First-principles data

DFT-r2SCAN run on SrNi2Ge in #194 finished: planar-surface αs = 43 %, −ε1/ε2 at 633 nm = 0.12, 633 nm reflectivity = 49 %, visible light transmittance of a film 10 nm thick = 39 %, polarization-dependent reflectance difference (633 nm) = 9 points, mean interband contribution to Im ε between 800 and 2500 nm = 7.4